Computed values

Within r²SCAN, lithium metahafnate (space group C2/c, #15) is found to have a highest infrared-active longitudinal optical mode frequency of 813 cm-1. A (110) slab of ordered Ba0.25Sr0.75S (space group P4/mmm, #123) (thickness t = 9.1 Å) was studied in HISS (remark: doubtful: it includes the strain energy of another functional's geometry), where its surface energy γ equals 0.39 J m⁻².